Q: What does DFT-PBEsol give for aluminum vanadate (AlVO₄) in #216?
A: The E_form is -2.6 eV atom⁻¹.